Within PBEsol, Pd5Se4 (P21/c, #14) is found to have a volume of the unit cell of 328.3 Å³ and a number of atoms in the cell of 18.
Nb2OsAl3 (P63/mmc, #194) was studied in r2SCAN, where its cell volume V (12 atoms) equals 186.1 Å³.
Within PBEsol, TaW7 (Cmmm, #65) is found to have a volume of the conventional unit cell of 254.2 Å³ and a number of formula units Z of 2.
NbFe2Ni8 (C2/m) was studied in PET-OMat-S (machine-learned potential), where its cell volume V equals 254.7 Å³, its number of atoms in the cell equals 22 and its volume per atom equals 11.58 Å³.
Within PBEsol, Ru2RhAl3 (Cmmm, #65) is found to have a volume of the conventional unit cell (12 atoms) of 157.7 Å³ and a volume per atom of 13.14 Å³.
Within r2SCAN, MgZn3Te2SSe (Amm2, #38) is found to have a unit cell volume of 411.1 Å³ and a number of formula units Z of 2.
Within MEAM (force field), bcc platinum is found to have a unit cell volume of 29.43 Å³ and a number of atoms in the cell of 2.
PbSn3Se3S (Amm2, #38) was studied in PET-OMat-S (machine-learned potential), where its unit cell volume (Z = 2) equals 444.7 Å³.